Simulation summary

Bi1 Cr1 F6 (R3̄) by HSE (remark: doubtful: two programs disagree under PBEsol) → lattice constant a 5.622 Å